Calculated properties

Calculations on VSeBr (space group P21/m) with HSE06+D3(BJ) yield a calculated VBM–CBM gap of 1.10 eV.